When tetragonal CdAl4As4Se in I-4 is calculated with HSE06+D3, the computed energy band gap is 2.33 eV.
We ran r²SCAN on orthorhombic MgAu3Zn4 in Immm and found that its stiffness coefficient c44 is 13.8 GPa, its stiffness coefficient c55 is 49.5 GPa and its stiffness coefficient c66 is 53.1 GPa.
We ran HISS on HfZrTi2S4Se4 in C2/m (at 1 GPa) and found that its computed energy band gap is 0.75 eV.
When K3Sr2TcO6 in C2/m is calculated with r²SCAN shifted to the HSE06 gap, the computed absorption onset relative to the band gap is 0.02 eV, the energy at which direct absorption first reaches 10 per micrometre is 1.87 eV and the limiting efficiency of a 0.5-micrometre-thick solar cell based on the direct absorption spectrum is 10.8 %.
When hole transport in orthorhombic Ag3AsS4 (silver thioarsenate) in Pmn21 is calculated with r²SCAN+SOC (remark: The undoped crystal's own electrons and holes change the coefficient by 10 μV/K or more up to 10¹⁹ per cm³ at 900 K, and the second set's often at heavier doping and lower temperature too. Those values hang on the gap, and on giving electrons and holes the same relaxation time. r2SCAN usually makes a gap too narrow. HSE06 gives these bands a gap of 1.56 eV), the peak relaxation-time-normalized power factor at 300 K is 11 ×10¹⁰ W/(m K² s), the peak relaxation-time-normalized power factor at 600 K is 25 ×10¹⁰ W/(m K² s) and the peak relaxation-time-normalized power factor at 900 K is 34 ×10¹⁰ W/(m K² s).
When tetragonal Ta2Si(101) on a monoclinic HfO2(111) substrate is calculated with r²SCAN+rVV10 (remark: this method failed a lab check: work of separation), the separation work is 2.03 J m-2.
We ran r²SCAN on monoclinic Nd2B8O15 in P2/c and found that its B_0 is 195 GPa.
When GeSe2 in I4/mcm is calculated with PBEsol (remark: doubtful: differences from other cells or methods may come from unequal k-meshes, smearings or other settings; without LO-TO splitting), the highest Γ-point phonon frequency is 247 cm⁻¹.